{"formula": "tetragonal Pd2IrFe", "sg": "P4/mmm, no. 123", "xc": "r2SCAN meta-GGA", "largest local moment [μB]": 3.49, "net magnetization [T]": 0.00, "absolute value of the spin polarization at E_F [%]": 0.00, "min(E_non-FM) − E_FM [meV per magnetic atom]": -6.7}
{"formula": "fluorapatite (Ca5P3O12F)", "xc": "r2SCAN meta-GGA", "one-dimensional rms displacement of Ca atoms at 298 K [angstrom]": 0.089, "one-dimensional rms displacement of P atoms at 298 K [angstrom]": 0.070, "one-dimensional rms displacement of O atoms at 298 K [angstrom]": 0.108, "one-dimensional rms displacement of F atoms at 298 K [angstrom]": 0.134}
{"formula": "cubic Hf6ScN8", "sg": "Fm-3m, no. 225", "xc": "r2SCAN meta-GGA", "bandgap calculated with spin–orbit coupling (SOC) [eV]": 0.00}
{"formula": "BaSbO(BO3)", "sg": "Pnma", "xc": "r2SCAN meta-GGA", "energy above the convex hull [meV per atom]": 0.0, "cohesive energy of the solid [eV atom⁻¹]": 5.62, "density ρ [g/cm³]": 5.13, "ΔH_f (incl. SOC) [eV atom⁻¹]": -2.451}
{"formula": "zinc-blende Si0.5Ge0.5", "case": "germanium vacancy next to interstitial oxygen, ordered alloy phase", "xc": "HSE06 hybrid DFT", "remark": "v_Ge–O_i(-2) can rearrange into a lower defect; the host may rearrange around v_Ge–O_i(-2); v_Ge–O_i can rearrange into a lower defect", "magnetic moment (q = -2) [μB]": 0}
{"formula": "cubic In7Te(111) slab", "sg": "Fm-3m, no. 225", "xc": "r2SCAN+rVV10", "γ_surf [J/m²]": 0.4}
{"formula": "rhombohedral BaMnS2O8", "sg": "R-3, no. 148", "case": "temp. 600 K", "xc": "r2SCAN+U", "median mean free path of heat-carrying phonons [nm]": 5.7, "thermal-conductivity-weighted median phonon group velocity [km s⁻¹]": 2.4, "median τ of heat-carrying phonons [ps]": 2.1}
{"formula": "fergusonite NbLuO4", "sg": "C2/c, no. 15", "case": "uniaxial strain ∥ [100]: +0.8%", "xc": "DFT (PBEsol)", "strain energy [meV per atom]": 0.313, "axial stress under uniaxial loading (tensile positive) [GPa]": 1.056}
{"formula": "B1 RbI", "xc": "HSE06+BSE", "E_b (lowest direct exciton) [eV]": 0.676, "lowest dipole-allowed exciton energy [eV]": 4.249, "n(589 nm) with excitonic effects": 1.887, "experiment": "exciton binding energy = 0.5 eV (from Wannier series, n=1 and 2 lines, optical exciton series), refractive index = 1.65 (rocksalt, single crystal)"}
{"formula": "tetragonal ordered BeSe0.5Te0.5", "sg": "I-42d, no. 122", "xc": "DFT-LDA", "remark": "doubtful: it includes the strain energy of another functional's geometry", "formation energy [eV atom⁻¹]": -0.6}
{"formula": "hexagonal Ni9Ca5P7", "sg": "P-6, no. 174", "xc": "r2SCAN meta-GGA", "interband ε_2 at 0.5 eV": 39, "interband ε_2 at 0.75 eV": 25, "interband ε_2 at 1 eV": 29, "interband ε_2 at 1.25 eV": 26, "interband ε_2 at 1.5 eV": 19, "interband ε_2 at 2 eV": 13}
{"formula": "orthorhombic BeZnTe2", "sg": "Pmn21, no. 31", "xc": "r2SCAN+rVV10", "energy above the convex hull [meV per atom]": 24, "cohesive energy of the solid [eV atom⁻¹]": 3.12, "density ρ [g/cm³]": 5.44, "ΔH_f (incl. SOC) [eV atom⁻¹]": -0.463}
{"formula": "tetragonal CuRhLaP2", "sg": "I-4m2, no. 119", "xc": "r2SCAN meta-GGA", "small-sphere absorption in water over the 400–700 nm range [μm²/μm³]": 17, "small-sphere absorption in water over the 700–1350 nm range [μm²/μm³]": 5.1}
{"formula": "Cs3CeBi2Se6", "sg": "C2/m", "xc": "r2SCAN+rVV10", "electron effective mass [m₀]": 0.80}
{"formula": "Pm-3m ScAl3(100) on P21/c ZrO2(111)", "xc": "r2SCAN+rVV10", "minimum atom–atom distance between film and substrate [angstrom]": 1.94, "interfacial dipole energy [eV]": 0.07}
{"formula": "tetragonal NbSrNO2", "sg": "I4cm, no. 108", "case": "uniaxial strain ∥ [110]: -1%", "xc": "r2SCAN+rVV10", "mean atomic volume [Å³/atom]": 13}
{"formula": "RbOsH2Br8", "sg": "P-1", "xc": "HSE06 hybrid DFT", "calculated lowest direct bandgap [eV]": 1.61}
{"formula": "MgCoTe3", "sg": "P21", "xc": "r2SCAN+rVV10", "formation energy [eV atom⁻¹]": -0.5}
{"formula": "monoclinic NiZrScSi2", "sg": "C2/m, no. 12", "xc": "r2SCAN meta-GGA", "unscreened plasma frequency [eV]": 2.94, "Fermi-surface rms average of v_F [×10⁵ m/s]": 3.48, "ρλ [×10⁻¹⁶ Ω m²]": 21.4, "min. plasma freq. [eV]": 2.69, "largest principal plasma frequency [eV]": 3.27, "ρλ along the most favorable axis [×10⁻¹⁶ Ω m²]": 17.4}
{"formula": "Cd2Fe2O7", "sg": "Fd-3m", "xc": "r2SCAN+U", "spin splitting between the valence band edges [eV]": 0.31, "energy separation between the spin-up and spin-down conduction band minima [eV]": 0.47}
{"formula": "monoclinic InCuSeS(110) slab", "sg": "Cc, no. 9", "case": "S-terminated, with In beneath, from the bulk band edges", "xc": "r2SCAN meta-GGA", "surface IP [eV]": 5.3}
{"formula": "monolayer CdBr2 stacked on monolayer In2Se3-tet", "xc": "r2SCAN+rVV10", "E_bind [meV/Å^2]": 10.2, "d_int [angstrom]": 3.55, "interface dipole potential step [eV]": -0.0264}
{"formula": "monoclinic Ga7Bi24LuO48", "sg": "Cm, no. 8", "xc": "r2SCANh", "net magnetization [μB/atom]": 0.0}
{"formula": "cubic RuCoCr6", "sg": "Pm-3, no. 200", "xc": "r2SCAN meta-GGA", "mean density of states in a window of roughly ±0.4 eV centred on E_F [states/eV per atom]": 1.273}